Calculated properties

Calculations on La2Cu3Ga4Sn (space group P-4m2) with r²SCAN yield a hull distance of 41 meV/atom, a cohesive energy per atom of 3.93 eV/atom, a Fermi-level density of states of 0.37 per eV per atom, an unenhanced Sommerfeld coefficient γ of 8.6 mJ/(mol K²), a theoretical density of 7.40 g/cm3 and an energy of formation including the spin-orbit interaction of -0.518 eV/atom. Calculations on Cu6AlSi (space group Pmm2) with r²SCAN yield a hull distance of 12 meV/atom, a cohesive energy per atom of 4.08 eV/atom, a Fermi-level density of states of 0.27 per eV per atom, an unenhanced Sommerfeld coefficient γ of 5.20 mJ/(mol K²) and a theoretical density of 7.66 g/cm3. With r²SCAN, we obtain for MgZn4Ga2 (space group P-1) a hull distance of 73 meV/atom, a cohesive energy per atom of 1.90 eV/atom, a Fermi-level density of states of 0.24 per eV per atom, an unenhanced Sommerfeld coefficient γ of 3.99 mJ/(mol K²) and a theoretical density of 6.14 g/cm3. Calculations on YPdGa5 (space group P4/mmm) with r²SCAN yield a hull distance of 25 meV/atom, a cohesive energy per atom of 3.73 eV/atom, a Fermi-level density of states of 0.34 per eV per atom, an unenhanced Sommerfeld coefficient γ of 5.60 mJ/(mol K²) and a theoretical density of 7.02 g/cm3. As measured, Sr2RuO4 (I4/mmm) has a Sommerfeld coefficient of 38.01 mJ/(mol K²) (normal state). As measured, Sr2RuO4 (K2NiF4 type, I4/mmm) has a density of 5.911 g/cm³. With r²SCAN, we obtain for Sr2RuO4 (space group I41/acd) a hull distance of 0.0 meV/atom, a cohesive energy per atom of 5.39 eV/atom, a Fermi-level density of states of 0.21 per eV per atom, an unenhanced Sommerfeld coefficient γ of 3.50 mJ/(mol K²) and a theoretical density of 5.88 g/cm3. Experimentally, PrBi (Fm-3m) has a formation enthalpy of -47.8 kcal/mol (NaCl type). Calculations on NaCl-type PrBi with r²SCAN+rVV10 (remark: 4f levels left out) yield a hull distance of 0.0 meV/atom, a Fermi-level density of states of 0.12 per eV per atom, an unenhanced Sommerfeld coefficient γ of 0.56 mJ/(mol K²), a theoretical density of 8.38 g/cm3 and an energy of formation including the spin-orbit interaction of -1.204 eV/atom. Calculations on ZrNi4Al (space group F-43m) with r²SCAN yield a hull distance of 48 meV/atom, a cohesive energy per atom of 5.12 eV/atom, a Fermi-level density of states of 0.79 per eV per atom, an unenhanced Sommerfeld coefficient γ of 11.16 mJ/(mol K²) and a theoretical density of 7.68 g/cm3. With r²SCAN, we obtain for PdAs3 (space group Im-3) a hull distance of 49 meV/atom, a cohesive energy per atom of 3.39 eV/atom, a Fermi-level density of states of 0.55 per eV per atom, an unenhanced Sommerfeld coefficient γ of 5.20 mJ/(mol K²) and a theoretical density of 6.69 g/cm3.